First-principles data

Q: What does r2SCAN+rVV10 give for hexagonal Bi2MnY6 (space group P-62m)?
A: The DOS(E_F) is 0.30 per eV per atom.

Task: estimate the PET-MAD-S 1.6 (machine-learned potential) result for tetragonal AuIn4Sb5 (space group I-4) (remark: without LO-TO splitting).
Answer: highest phonon wavenumber at q = 0 (without LO–TO splitting) 172 1/cm

Task: estimate the r2SCAN meta-GGA result for Ba7ZrN6 (space group Pbcn).
Answer: K_0 54 GPa

Experimentally, La2O3 (C-form, Ia-3) has an optical gap of 5.6 eV (film, onset of strong absorption, UV absorption edge).
Task: estimate the HSE06 hybrid DFT result for cubic La2O3.
Answer: calculated smallest direct gap 5.10 eV

Task: estimate the TM result for Pb substituting for Al in Pd3Al (space group I4/mcm) (1 in 8) (remark: doubtful: it includes the strain energy of another functional's geometry).
Answer: ΔE_sub 1.63 eV

Q: What does rev-vdW-DF2 give for WMoIrRh (space group Pmmm) (remark: doubtful: it includes the strain energy of another functional's geometry)?
A: The E_form is -0.24 eV per atom.

Task: estimate the r2SCAN shifted to the HSE06 gap result for trigonal IrGaInO6 (space group P-31c).
Answer: calculated onset energy in excess of the band gap E_g 0.10 eV, optical absorption edge at 10 μm⁻¹ (direct transitions only) 1.86 eV, 589 nm absorption coefficient due to k-conserving transitions 22 per μm and theoretical maximum power conversion efficiency of a 0.5 μm thick solar cell from direct absorption 27.0 %

Task: estimate the DD-RSH-CAM result for Bi_Mo in monoclinic Mo4BiCs5O16 (space group C2/c) (on the 8f position with (x, y, z) = (0.21, 0.31, 0.64)).
Answer: (0/−1) defect level above the top of the valence band 3.73 eV and (0/−1) defect level below the bottom of the conduction band 2.91 eV

Q: What does mTASK give for Mg2LiTlSe4 (space group Cm)?
A: The electron effective mass is 0.24 m_e.

Task: estimate the PET-MAD-S 1.6 (machine-learned potential) result for monoclinic Cd4Cu2La3 (space group C2/m).
Answer: lowest optical-branch frequency at the BZ center (negative for an imaginary mode) 28.96 1/cm

Q: What does PET-OMat-S (machine-learned potential) give for rhombohedral ordered SnSe0.5Te0.5 (space group R-3m)?
A: The lowest optical-branch frequency at the BZ center (negative for an imaginary mode) is -37.12 1/cm.

Q: What does r2SCAN + spin-orbit coupling give for hexagonal RhFe2Ba3O9 (space group P63mc)?
A: The μ₀M_spin is 0.17 T.

Task: estimate the HSE06 hybrid DFT result for the (110) surface of luzonite-type In3GaAs4 (space group P-43m) (ending in As over 2 In, from the bulk band edges).
Answer: surface ionization potential (IP) 5.17 eV

Q: What does r2SCAN+rVV10 give for rhombohedral Ga2MgS4 (space group R-3m) (evaluated at temperature T = 600 K)?
A: The median v_g of heat-carrying phonons along the κ_max direction is 2.3 km s⁻¹ and the median lifetime of the phonons responsible for heat conduction along the easiest heat-flow direction is 8.3 ps.

Q: What does r2SCAN meta-GGA give for cubic CrV (space group Pm-3m)?
A: The free-carrier plasma energy without interband screening is 6.48 eV, the ħω of the lowest plasmon is 10.43 eV, the absorptance averaged over the solar spectrum in the opaque limit is 43 %, the T_vis of a 10 nm film is 13 % and the avg. Im ε_inter for λ from 800 to 2500 nm is 8.7.

Task: estimate the HSE06 hybrid DFT result for B2 MgY (space group Pm-3m).
Answer: calculated bandgap 0.00 eV

Task: estimate the r2SCAN meta-GGA result for orthorhombic Ga3Rh4Y2 (space group Cmce).
Answer: V_zz(Y) -3.29 ×10²¹ V/m² and EFG asymmetry (Y) 0.37

Task: estimate the HSE06 hybrid DFT result for a (110) slab of tetragonal InPt2Hf2Sb (space group I-42d) (d_slab = 4.5 Å).
Answer: calculated bandgap 0.29 eV

Q: What does r2SCAN with HSE06 band edges give for interstitial Al in chalcopyrite CuAlS2 (space group I-42d) (in the growth that favours it most)?
A: The E_f(q = +1, E_F = E_VBM) is 2.97 eV, the E_f(q = 0, E_F = E_VBM) is 5.32 eV, the E_f(q = -1, E_F = E_VBM) is 8.42 eV and the E_f(q = -2, E_F = E_VBM) is 11.68 eV.

Q: What does r2SCAN+rVV10 give for pyrochlore Y2Hf2O7 (space group Fd-3m)?
A: The calculated bandgap is 3.68 eV.

Task: estimate the r2SCAN meta-GGA result for trigonal AlGa5P2Sb4 (space group P3m1).
Answer: mean atomic volume 26.0 Å³/atom

Task: estimate the r2SCAN meta-GGA result for La2CuPtO6 (space group P21/c).
Answer: cohesive energy with SOC 5.65 eV per atom

Q: What does r2SCAN with HSE06 band edges give for P_i in sapphire (Al2O3) (under the most favorable growth conditions for the defect)?
A: The E_f(q = 0, E_F = E_VBM) is 11.61 eV and the E_f(q = -1, E_F = E_VBM) is 16.16 eV.

Q: What does r2SCAN meta-GGA give for the (110) surface of Y2NiZn (space group P4/mmm) (7.2 Å film)?
A: The work function φ is 3.37 eV.

Q: What does r2SCAN+rVV10 with HSE06 band edges give for the tetragonal terbium arsenate (110)/tetragonal tin dioxide (100) interface, lattice match 2 (remark: 4f levels left out)?
A: The valence band offset E_v(TbAsO4) − E_v(SnO2) is -0.334 eV and the conduction band offset E_c(TbAsO4) − E_c(SnO2) is 2.81 eV.

Q: What does r2SCAN meta-GGA give for GaAl2P2Sb (space group I-4m2) (at 1 GPa)?
A: The lowest optical-branch frequency at the BZ center (negative for an imaginary mode) is 87.00 1/cm, the average κ_L at room temperature is 30.80 W/m·K, the phonon thermal conductivity κ_ph in the plane normal to c at room temperature is 35.57 W/m·K and the directionally averaged lattice thermal conductivity at room temperature without isotope scattering is 31.80 W/m·K.

Task: estimate the r2SCAN+rVV10 result for P6/mmm YGa2(10-11) on P4/nmm LaSF(001) (remark: this method failed a lab check: work of separation).
Answer: ideal work of separation 1.15 J/m^2

Q: What does r2SCAN+rVV10 with HSE06 band edges give for N_As in cubic InAs (space group F-43m) (under the most favorable growth conditions for the defect)?
A: The defect formation energy at mid-gap is 1.73 eV.

Q: What does r2SCAN+rVV10 give for LiTlGa2Cl8 (space group R-3)?
A: The average volume of lithium atoms by Bader partitioning is 3.8 Å3, the average volume of thallium atoms by Bader partitioning is 31.9 Å3, the average volume of gallium atoms by Bader partitioning is 10.8 Å3 and the average volume of chlorine atoms by Bader partitioning is 29.5 Å3.

Q: What does HSE06 hybrid DFT give for a nearest-neighbor v_Zn–Al_Zn pair in cubic ZnTe (space group F-43m)?
A: The E_b (p-type limit, E_F = E_v, energy cost of separating the pair) is 0.17 eV, the E_b (E_F = E_v + E_g/2, energy cost of separating the pair) is 0.70 eV, the E_b (n-type limit, E_F = E_c, energy cost of separating the pair) is 0.70 eV and the E_b (neutral pair from neutral constituents, energy cost of separating the pair) is 2.41 eV.

Q: What does r2SCAN meta-GGA give for hexagonal Ga3CoEr8 (space group P63mc)?
A: The intraband plasma frequency is 0.23 eV, the r.m.s. Fermi speed is 1.83 ×10⁵ m/s, the smallest intraband plasma frequency is 0.21 eV and the maximum plasma energy ħω_p is 0.23 eV.

Task: estimate the r2SCAN meta-GGA result for orthorhombic Al4CO4 (space group Cmc21) (evaluated at temperature T = 300 K).
Answer: 50% thermal conductivity accumulation frequency 101 1/cm and 90% thermal conductivity accumulation frequency 243 1/cm